With PBE+D3(BJ), we obtain for Na3SbO4 (sodium orthoantimonate) [I-43m] a unit cell volume (16 atoms) of 216.7 Å³.